rVV10 gives a two-dimensional structure of PdPt3Se8 (R-3m) (N = 2 layers) an E_vac − E_CBM of 5.2 eV.
DFT (LDA) gives Ne (P6_3/mmc) an average volume per atom of 14 Å^3/atom.
HSE06 with spin–orbit coupling predicts that InAuGeS3 (Cmcm) has an a-axis electrical conductivity per relaxation time σ/τ of the undoped material at 600 K of 3.6e-05 ×10¹⁸ per Ω m s and an a-axis electrical conductivity per relaxation time σ/τ of the undoped material at 900 K of 0.0038 ×10¹⁸ per Ω m s.
DFT (r2SCAN) predicts that Ba3Sc2NbO9 (P-3m1) has a computed insulating-spin bandgap of 3.73 eV.
DFT (r2SCAN) predicts that α-Al4SiC4 (at T = 600 K) has a median mean free path of heat carriers of 15 nm, a median velocity of the phonons responsible for heat conduction of 5.1 km s⁻¹ and a median phonon lifetime (heat-carrying modes) of 3.2 ps.
r²SCAN with spin–orbit coupling predicts that electrons in BaBi2F12 (P-1) has a maximum S²σ/τ at room temperature of 3.8 ×10¹⁰ W/(m K² s), a maximum S²σ/τ at 600 K of 9.2 ×10¹⁰ W/(m K² s) and a maximum S²σ/τ at 900 K of 13 ×10¹⁰ W/(m K² s).
r²SCAN+rVV10 predicts that a film of fcc Al(100) on rhombohedral Ca2PI(10-14), fit 4 (remark: this method failed a lab check: work of separation) has a work of separation W_sep of 0.791 J/m^2.
DFT (r2SCAN) predicts that Ta3ScCa3N8 (R-3m) has a minimum Ta–N interatomic distance of 2.10 angstrom, a minimum Sc–N interatomic distance of 2.18 angstrom and a minimum Ca–N interatomic distance of 2.42 angstrom.
DFT (r2SCAN) predicts that Ti2Ba3O7 (Fmm2) has an electron polaron level depth (E_CBM − ε_pol) of 0.99 eV, an EST (electron) of 0.24 eV and a small electron polaron binding energy on a metal or metalloid site of 0.24 eV.
r²SCAN+rVV10 predicts that C5H11N (P2_1/c) has a number of electrons in occupied 2p states per C atom of 3.1, a normalized first moment of the occupied C 2p projected density of states about the VBM of -5.12 eV, a number of electrons in occupied 1s states per H atom of 0.7, a normalized first moment of the occupied H 1s projected density of states about the VBM of -5.51 eV, a number of electrons in occupied 2p states per N atom of 3.9 and a normalized first moment of the occupied N 2p projected density of states about the VBM of -4.08 eV.
DFT (r2SCAN) predicts that AlGa2Ir2NiHf3 (Amm2) (remark: metallic, and in good metals electrons carry most of the heat) has a K/G of 2.00, a longitudinal sound velocity of 4.80 km s⁻¹, a speed of sound (transverse waves) of 2.63 km s⁻¹, an average sound velocity of 2.93 km s⁻¹, a characteristic Debye temperature Θ of 344 K and a minimum lattice thermal conductivity of 0.87 W/mK.
r²SCAN with HSE06's shift gives amorphous Si72Ge20Ti8 oxide (remark: a learned potential made the glass) a computed optical band gap (Tauc) of 5.315 eV and an index of refraction (n) for 633 nm light of 1.520.
DFT (r2SCAN) gives Pd2ScCaAs2 (P6_3/mmc) a Ca 3d PDOS at EF (states/eV/Ca atom) of 0.14, a Sc 3d PDOS at EF (states/eV/Sc atom) of 0.29, a Pd 4d PDOS at EF (states/eV/Pd atom) of 0.25, an As 4s PDOS at EF (states/eV/As atom) of 0.014 and an As 4p PDOS at EF (states/eV/As atom) of 0.37.
HSE06, corrected for spin-orbit coupling gives C40 TaSi2 a formation energy of -0.5 eV/atom. When TaSi2 (P6422) is measured, the formation enthalpy is -28.466 kcal/mol, or -0.41147 eV/atom (298 K).
DFT (r2SCAN) gives CoMn2Ge (Imm2) a vibrational free energy at 50 K of 33 meV/atom, a vibrational free energy at 100 K of 30 meV/atom, a vibrational free energy at 200 K of 14 meV/atom, a vibrational free energy at 298 K of -13 meV/atom, a vibrational free energy at 600 K of -139 meV/atom and a vibrational free energy at 1000 K of -366 meV/atom.
DFT (r2SCAN) gives Hg2CdTe3 (I-4m2) (remark: without LO-TO splitting) a maximum zone-center phonon frequency (no LO-TO splitting) of 142 cm-1.
DFT (r2SCAN) gives ReTaSi (Ima2) a formation energy of -0.5 eV/atom.
r²SCAN with spin–orbit coupling predicts that RbNb2PS10 (Pc) has a VB spin splitting of 4 meV and a SOC-induced conduction-band spin splitting of 11 meV.
AM05 predicts that D03 GaFe3 (Fm-3m) has a net spin moment of 1.5 μ_B/atom.
DFT (r2SCAN) gives the (001) surface of HfMoN (P4/nmm) a work function φ of 3.0 eV.
DFT (r2SCAN) gives SnRh5Sc2 (Pbam) a reflectance (λ = 450 nm) of 56 %, a reflectance (λ = 550 nm) of 56 %, a reflectance (λ = 633 nm) of 54 % and a reflectance (λ = 650 nm) of 53 %.
hybrid DFT (HSE06) predicts that rhombohedral perovskite TiHgO3 (R-3c) has a computed Eg^dir of 2.79 eV, a computed band gap with SOC of 2.73 eV and a computed lowest direct bandgap including spin-orbit interaction of 2.73 eV.
hybrid DFT (HSE06) predicts that the S 2p3/2 core level of β-GaS (P63/mmc) has a VBM-referenced binding energy (BE) of 161.27 eV.
DFT (r2SCAN) predicts that Tm3Li2Ge3 (Cmcm) has a mean atoms-in-molecules (AIM) basin volume for Li of 3.4 Å³, a mean atoms-in-molecules (AIM) basin volume for Tm of 18.7 Å³ and a mean atoms-in-molecules (AIM) basin volume for Ge of 32.5 Å³.
DFT (r2SCAN) gives MoTa7 (Cmmm) an average volume per atom of 18 Å^3/atom.
DFT (PBEsol) predicts that Ru2Mg2P (P4/mbm) has a lowest zone-center optical phonon frequency (negative if imaginary) of 95.21 cm-1.
DFT (r2SCAN) gives Al3Ir2Hf (Pmc2_1) an elastic stiffness C44 of 70.4 GPa, an elastic stiffness C55 of 82.5 GPa and an elastic stiffness C66 of 82.5 GPa.
DFT (PBEsol) predicts that Sb4GaP3As2 (Cm) has a volumetric mass density of 5.941 g/cm3, an average nearest-neighbor distance ⟨dNN⟩ of 2.612 angstrom, a lattice parameter along the a axis of 28.73 angstrom, a b of 3.893 angstrom, a c of 4.009 angstrom and a conventional unit-cell parameter β of 94.64 deg.
DFT (r2SCAN) gives CrMoSb4 (Cm) a near-Fermi-level density of states (DOS, window half-width ≈ 0.4 eV) of 0.395 states/eV per atom and a largest atomic spin magnetic moment of 3.091 Bohr magnetons.
DFT (r2SCAN) predicts that CdGePAs (P1) has a hole conductivity effective mass (directional harmonic mean) of 0.112 m_e and a relative energy E_rel (reference: Cc ordering) of 2.894 meV/atom.
HSE06 with spin–orbit coupling predicts that holes in HgTl2SiSe4 (I-42m) has a 900 K Seebeck coefficient when doped to 1e+18 carriers per cubic centimeter of 604 μV/K, a 900 K Seebeck coefficient when doped to 1e+19 carriers per cubic centimeter of 423 μV/K, a 900 K Seebeck coefficient when doped to 1e+20 carriers per cubic centimeter of 230 μV/K and a 900 K Seebeck coefficient when doped to 1e+21 carriers per cubic centimeter of 87 μV/K.
hybrid DFT (HSE06) predicts that interstitial Ag (Ag_i) in non-crystalline LaAlO3 (mean across sites) (remark: this method missed its lab check; a learned potential made the glass; only 3 of 6 sites gave a value) has a vertical trap level above the valence band edge for q = +1 → +2 of -0.18 eV, a +1 → +2 charge transition level below the conduction band bottom, atoms fixed in the relaxed structure of charge state +1 of 5.48 eV, a vertical trap level above the valence band edge for q = +1 → 0 of 5.23 eV and a +1 → 0 charge transition level below the conduction band bottom, atoms fixed in the relaxed structure of charge state +1 of 0.00 eV.